DFT results

orthorhombic Ca₃SiO(001)/monoclinic HfSe₃(001) stack by r²SCAN+rVV10 → ideal work of separation 1.38 J/m2, shortest film–substrate distance 2.96 Å
interface between Li(110) and CaF₂(111) by r²SCAN+rVV10 (remark: this method failed a lab check: a work of adhesion's change between two substrates) → ideal work of separation 0.41 J/m2, work of adhesion (capped at twice the metal surface energy) 0.41 J/m2, contact angle θ 105 deg
cubic Au(111)/trigonal Mg₄Ta₂O₉(0001) stack by r²SCAN+rVV10 (remark: this method failed a lab check: work of separation) → ideal work of separation 0.844 J/m2
interface between CoAl(110) and B-terminated W₂B(001) by r²SCAN+rVV10 → ideal work of separation 4.15 J/m2, work of adhesion (capped at twice the metal surface energy) 4.15 J/m2, contact angle θ 56 deg, metal–substrate distance 1.46 Å
cubic PrMg₂(110)/hexagonal ZrB₂(101̄1) stack by r²SCAN+rVV10 → ideal work of separation 2.75 J/m2, shortest film–substrate distance 2.44 Å, ΔΦ (PrMg₂ relative to ZrB₂) -0.937 eV
P63mc GaN(0001)A on R-3m B6As(0001), fit 4 by r²SCAN+rVV10 → ideal work of separation 3.34 J/m2, shortest film–substrate distance 1.39 Å, interface dipole barrier 0.913 eV
Pnnm RuSb2(110) on Pnma LaScO3(100) by r²SCAN+rVV10 → ideal work of separation 0.65 J/m2, shortest film–substrate distance 2.12 Å, interface dipole barrier 0.93 eV
Pnma GdGaO3(001) on P-4m2 Si3Ge(112) [diamond structure (110)] by r²SCAN+rVV10 → ideal work of separation 2.18 J/m2, shortest film–substrate distance 1.70 Å, interface dipole barrier -1.76 eV
cubic ZnS(111)A/trigonal Ho₂O₂Se(0001) stack by r²SCAN+rVV10 → ideal work of separation 1.28 J/m2, shortest film–substrate distance 2.05 Å, interface dipole barrier 0.517 eV
hexagonal MgB₂(101̄1)/orthorhombic VB(010) stack, coincidence cell 2 by r²SCAN+rVV10 → ideal work of separation 4.73 J/m2, shortest film–substrate distance 1.81 Å, ΔΦ (MgB₂ relative to VB) -0.355 eV
Pa-3 CoS2(100) on Pmmn CuTe(001) by r²SCAN+rVV10 → ideal work of separation 0.296 J/m2, shortest film–substrate distance 3.44 Å, ΔΦ (CoS₂ relative to CuTe) 0.0374 eV
cubic Rb₂O(100)/cubic NaH(100) stack by r²SCAN+rVV10 → ideal work of separation 0.130 J/m2, shortest film–substrate distance 3.07 Å, interface dipole barrier -0.149 eV